Calculations on monoclinic AuCuF5 (No. 15) with r²SCAN+D3(BJ) yield a largest single-site spin moment (m_max) of 0.771 μB. With r²SCAN+rVV10 with HSE06 band edges, we obtain for a vertical SnO/PtSe2 heterostructure of monolayers a CBO (SnO − PtSe2) of 1.77 eV.